DFT results

At the r²SCAN level, CaC (C2/m) shows a volume of the unit cell (8 atoms) of 180.3 Å³.
At the PBE level, NiAs-type PtPb shows a volume of the unit cell (4 atoms) of 92.33 Å³.
At the r2SCAN+rVV10 level, Na(H2SO4)(HSO4) (P1) shows a volume of the unit cell (Z = 1) of 158.9 Å³ and a volume per atom of 11.35 Å³.
At the r²SCAN level, TiTaCo6 (P-6m2) shows a volume of the unit cell of 91.39 Å³ and a number of atoms in the cell of 8.
At the PBEsol level, Ta2MoSi (P4_2/mmc) shows a volume of the unit cell (Z = 2) of 124.8 Å³.
At the r²SCAN level, TlFe3Te3 (P2_1/m) shows a volume of the unit cell of 340.8 Å³ and a number of formula units Z of 2.
According to SCAN, Mg3Sb2 (Pn-3m) has a volume of the unit cell of 288.7 Å³, a number of atoms in the cell of 10 and a volume per atom of 28.87 Å³.
At the PBEsol level, GaAlAsSb (P2/m) shows a volume of the unit cell (8 atoms) of 211.4 Å³.
At the r²SCAN level, CaSnAs2 (I-42d) shows a volume of the unit cell (16 atoms) of 477.1 Å³ and a volume per atom of 29.82 Å³.
At the PBEsol level, PtCoGeSi (Pm) shows a volume of the unit cell (8 atoms) of 110.0 Å³.
According to r²SCAN, SmHfF7 (P2_1) has a volume of the unit cell (18 atoms) of 288.5 Å³.
At the r²SCAN level, TaAu5 (C2/m) shows a volume of the unit cell (12 atoms) of 211.7 Å³.
At the r2SCAN+rVV10 level, AgSn2Te3 (P-3m1) shows a volume of the unit cell of 171.7 Å³, a number of formula units Z of 1 and a volume per atom of 28.61 Å³.
At the r2SCAN+rVV10 level, YBiTe3 (P2_1/m) shows a volume of the unit cell of 359.5 Å³ and a number of formula units Z of 2.
At the r²SCAN level, Zr2MnRh (Fm-3m) shows a volume of the unit cell of 287.2 Å³ and a number of formula units Z of 4.
According to HSE06, K2CO3 (P6_3/mmc) has a volume of the unit cell of 201.2 Å³, a number of atoms in the cell of 12 and a volume per atom of 16.77 Å³.